When Ca1 Cl2 O2 in P-3m1 is calculated with the Bethe-Salpeter equation for an X-ray absorption spectrum (on r2SCAN's bands), the BSE-calculated cross-section σ at the first peak of the oxygen K-edge NEXAFS spectrum is 4.59 Mb.

We ran DD-RSH-CAM on interstitial H (H_i) in F1 La1 Se1 in P63/mmc and found that its (+/-) level relative to the valence band maximum is 2.42 eV and its (+/-) level's depth below the conduction band minimum is 0.63 eV.

We ran r2SCAN on N1 Sb1 Ti2 in P63/mmc and found that its N(E_F) is 0.46 per eV per atom.

We ran r2SCAN on Ca2 La2 Mg1 O12 Ti3 in P1 and found that its valence-band separation E_v1 − E_v2 is 0.00 eV.

We ran mBEEF on Co5 Ti3 in P4/mmm and found that its total magnetic moment per atom is 0.73 μB/atom.

We ran r2SCAN+U+rVV10 on Cr3 O16 P4 in Cccm and found that its total magnetic moment per atom is 0.26 μB/atom.

When the interface of Ga0.5625In0.4375As with AlAs grown on In0.375Al0.625As(110) is calculated with HSE06 + SOC, the CBO (AlAs − Ga0.5625In0.4375As) is 0.668 eV, the VBO (Ga0.5625In0.4375As − AlAs) is 0.469 eV, the calculated E_g(Ga0.5625In0.4375As) is 0.724 eV and the calculated E_g(AlAs) is 1.86 eV.

We ran PET-OMat-S (machine-learned potential) on MgIr3 in Imm2 and found that its frequency of the lowest Γ-point optical mode (negative values denote imaginary frequencies) is 125.2 cm⁻¹.

When an Al dopant on a B site (Al_B) in B1 Ni2 in I4/mcm (x_Al = 12.5%) is calculated with optB88-vdW, the density of states within about 0.4 eV of the Fermi energy is 0.672 states/eV per atom.

We ran r2SCAN on D019 Mg3Y and found that its phonon contribution to the basal-plane electrical resistivity at 300 K is 30.27 μΩ·cm, its c-axis ρ_e-ph at 300 K is 33.00 μΩ·cm, its electron-phonon mass enhancement parameter λ is 0.363 and its electronic mean free path at T = 300 K is 5.725 nm.

When B2 Ba1 H11 N1 in Pnma is calculated with r2SCAN, the enthalpy of formation is -0.45 eV/atom.

We ran PET-OMat-S (machine-learned potential) on Ta4SiC2P in P-6m2 and found that its enthalpy of formation is -0.64 eV/atom.

When Au1 Cu1 Zn4 in C2/m is calculated with r2SCAN, the V_zz at the Cu nucleus is 1.93 ×10²¹ V/m², the copper electric field gradient (EFG) asymmetry parameter is 0.50, the abs(C_Q) for Cu is 10.3 MHz, the frequency of the uppermost Cu NQR line is 5.35 MHz, the V_zz at the Zn nucleus is 4.10 ×10²¹ V/m² and the zinc electric field gradient (EFG) asymmetry parameter is 0.16.

When ordered K2S0.5Se0.5 in R-3m is calculated with r2SCAN, the average electron effective mass is 0.36 m0.

We ran HSE06 on CuAg2VTe4 in P-42m (remark: doubtful: it includes the strain energy of another functional's geometry) and found that its excess enthalpy over a mechanical mixture of P-43m Cu3VTe4 and P-43m Ag3VTe4 is -3.419 meV per atom.

We ran r2SCAN+rVV10 on Bi1 Sb1 Te3 in P21/m (absolute temperature 300 K) and found that its phonon frequency below which 50% of the heat is carried is 19 cm⁻¹ and its phonon frequency below which 90% of the heat is carried is 85 cm⁻¹.